When TlGaTe2 (I4/mcm, no. 140) is calculated with r2SCAN+rVV10, the volume of the unit cell (16 atoms) is 489.9 Å³.